First-principles data

GW (G₀W₀@HSE06) run on In5AlN6 (space group P31m) finished: calculated lowest direct bandgap = 1.280 eV
r2SCAN run on Tl2TiCl2F4 (space group C2/m) finished: V_zz at the Tl nucleus = 5.94 ×10²¹ V/m², thallium electric field gradient (EFG) asymmetry parameter = 0.83, V_zz at the Ti nucleus = 10.5 ×10²¹ V/m², titanium electric field gradient (EFG) asymmetry parameter = 0.13, Ti quadrupolar coupling constant C_Q (absolute value) = 62.9 MHz, frequency of the uppermost Ti NQR line = 13.5 MHz
HSE06 run on Tl2PdAs4Se6S2 (space group P-1) finished: calculated E_g (direct) = 1.60 eV, calculated E_gap with SO coupling = 1.41 eV
r²SCAN+rVV10 run on Sc4SbTe3 (space group Cmmm) finished: ΔE_f = -1.27 eV/atom
r²SCAN+U run on beryllium molybdenum fluoride (BeMoF5) (space group C2/c) finished: mean Bader effective charge Q_B of Be = 1.79 e, mean Bader effective charge Q_B of Mo = 2.24 e, mean Bader effective charge Q_B of F = -0.81 e
r²SCAN+rVV10 run on C14H8Mn2MoN12 (space group P-1) finished: volume = 12.9 Å^3/atom
HSE03 run on barium manganese phosphide (BaMnP) (space group P4/nmm), (100) slab, 5.7 Å film finished: calculated energy band gap = 0.00 eV
r²SCAN+rVV10 run on amorphous Si74C15N11 (ρ = 2.215 g/cm³) (remark: a learned potential made the glass) finished: elastic modulus = 116.040 GPa, mean bond length ⟨d⟩ = 2.148 angstrom, formation energy per atom = 0.113 eV/atom, pressure = -5.778 GPa
HSE06 run on strontium magnesium titanium nitride (SrMg3TiN4) (space group I41/a), substitutional lithium on the magnesium site (LiMg), site 16f at 0.02 0.41 0.56 (remark: further charges may be stable) finished: (−1/0) defect level above the top of the valence band = 0.38 eV, (−1/0) defect level below the bottom of the conduction band = 3.21 eV
PBEsol run on cadmium magnesium sulfide (CdMg3S4) (space group Pmm2) finished: ΔE_f = -1.21 eV/atom
LDA run on InGaPSb (space group P3m1), +6.75% shear strain between [0001] and [1-100] finished: ΔE vs. the undeformed cell = 9.161 meV atom⁻¹, tangential stress = 1.657 GPa
r2SCAN run on double perovskite Ba2CaTeO6 finished: orientation-averaged linear expansion coefficient α(300 K) = 10.6 ×10⁻⁶ K⁻¹, linear thermal expansivity α averaged over the range 300–1000 K = 11.8 ×10⁻⁶ K⁻¹, coefficient of thermal expansion at room temperature in the full quasiharmonic approximation = 11.3 ×10⁻⁶ K⁻¹, Grüneisen parameter γ at room temperature = 1.63, (∂P/∂T)_V at room temperature = 3.6 MPa/K, zero-point volume expansion = 0.68 % of volume
r²SCAN+U run on BaCrP2O7 (space group P-1), (010) slab, terminated by 2 O, with Cr beneath, from the bulk band edges finished: surface electron affinity (EA) = 2.02 eV
r²SCAN+rVV10 run on Rb2U2Se5 (space group Cmce) finished: energy above the hull (EAH) = 0.0 meV atom⁻¹, cohesion energy = 4.59 eV/atom, density = 6.60 g/cm3
r2SCAN run on (NH4)2AlB5O10·4H2O (space group C2221) finished: V_zz at the N nucleus = 0.30 ×10²¹ V/m², nitrogen electric field gradient (EFG) asymmetry parameter = 0.95, N quadrupolar coupling constant C_Q (absolute value) = 0.146 MHz, frequency of the uppermost N NQR line = 0.145 MHz, V_zz at the Al nucleus = 0.86 ×10²¹ V/m², aluminum electric field gradient (EFG) asymmetry parameter = 0.97
r2SCAN run on hafnium mercury nitride (Hf3Hg2N2) (space group R-3m) finished: ΔE_f = -1.10 eV/atom
PBEsol run on gallium aluminum arsenide (Ga4Al3As7) (space group R3m) (remark: doubtful) finished: static dielectric constant ε_0 = 13.9
r²SCAN+rVV10 run on bismuth selenide (Bi2Se3) (space group P21/m) finished: single-crystal elastic constant C11 = 34.3 GPa, single-crystal elastic constant C12 = 12.2 GPa, single-crystal elastic constant C13 = 18.6 GPa, single-crystal elastic constant C22 = 76.0 GPa, single-crystal elastic constant C23 = 20.2 GPa, single-crystal elastic constant C33 = 52.9 GPa
r2SCAN run on intermetallic Pd7In5 (space group P2/m) finished: volume = 17.0 Å^3/atom
HSE06 run on CsNaMgO2 (space group C2/c) finished: calculated lowest direct bandgap = 4.688 eV
r²SCAN + SOC run on calcium cadmium germanide (CaCdGe) (space group P-62m), hole carriers (remark: The undoped crystal's own electrons and holes change the coefficient by 10 μV/K or more up to 10²⁰ per cm³ at 300 K, up to 10²⁰ at 600 K and up to 10²⁰ at 900 K, and the second set's often at heavier doping and lower temperature too. Those values, of which some even have their sign reversed, hang on the overlap, and on giving electrons and holes the same relaxation time. r2SCAN can close a real gap. HSE06 gives these bands no gap) finished: maximum PF/τ at room temperature = 2.2 ×10¹⁰ W/(m K² s), maximum PF/τ at 600 K = 8.3 ×10¹⁰ W/(m K² s), maximum PF/τ at 900 K = 18 ×10¹⁰ W/(m K² s)
r²SCAN with HSE06 band edges run on Y3CuGeS7 (space group P63), substitutional antimony on the germanium site (SbGe) finished: luminescence band width at room temperature for capture of a hole by the defect with charge 0 = 0.40 eV
BLYP run on PtIn2 (space group Fm-3m), +2.4% biaxial strain in the (111) plane, other dimensions held finished: density of electronic states g(E) within roughly 0.2 eV on either side of the Fermi level = 0.511 states/eV per atom, average Fermi velocity = 8.252 10⁵ m/s, ΔE vs. the undeformed cell = 10.53 meV atom⁻¹, mean biaxial stress (tension positive) = 2.676 GPa
r²SCAN+rVV10 run on potassium scandium chromium telluride (K3Sc3CrTe8) (space group R-3m) finished: D(E_F) with spin-orbit interaction = 0.20 per eV per atom
r2SCAN run on B31 NiSi finished: ΔE_f = -0.47 eV/atom; vs measured: formation enthalpy -20.6 kcal/mol (298 K)
BEEF-vdW run on GaAlB2P4 (space group Cm), (010) surface, 7.0 Å film finished: E_vac − E_VBM = 5.75 eV
r2SCAN run on intermetallic HfTaTc2 (space group Fm-3m) finished: magnetic moment per atom = 0.00 Bohr magnetons per atom
r²SCAN + SOC run on rhombohedral LaOF, hole carriers finished: Seebeck coefficient α for a doping density of 1e+18/cm³ at room temperature = 702 μV K⁻¹, Seebeck coefficient α for a doping density of 1e+19/cm³ at room temperature = 504 μV K⁻¹, Seebeck coefficient α for a doping density of 1e+20/cm³ at room temperature = 305 μV K⁻¹, Seebeck coefficient α for a doping density of 1e+21/cm³ at room temperature = 112 μV K⁻¹
r²SCAN+rVV10 run on C10H8O4 (space group P-1) finished: energy above the hull (EAH) = 206 meV atom⁻¹, cohesion energy = 5.25 eV/atom, density = 1.67 g/cm3
r2SCAN run on BaAg2GeS4 (space group I222) (remark: signs depend on the cell's orientation) finished: ionic contribution to the Pockels coefficient r52 = 3.24 pm/V, ionic contribution to the Pockels coefficient r41 = 3.01 pm/V, ionic contribution to the Pockels coefficient r63 = 1.44 pm/V
r²SCAN + SOC run on Fe2P-type BaI2, conduction electrons finished: Seebeck coefficient α for a doping density of 1e+18/cm³ at 900 K = -558 μV K⁻¹, Seebeck coefficient α for a doping density of 1e+19/cm³ at 900 K = -361 μV K⁻¹, Seebeck coefficient α for a doping density of 1e+20/cm³ at 900 K = -176 μV K⁻¹
r²SCAN+rVV10 shifted to the HSE06 gap run on beta-Cd(OH)2 finished: threshold energy for direct absorption of 1 per micrometer = 4.00 eV, calculated onset–gap separation (E_onset − E_gap) = 0.57 eV, threshold energy for direct absorption of 10 per micrometer = 4.85 eV, α_dir(589 nm) = 0.00 per μm, ideal solar cell efficiency for a 0.5 μm thick absorber with direct absorption only = 0.0 %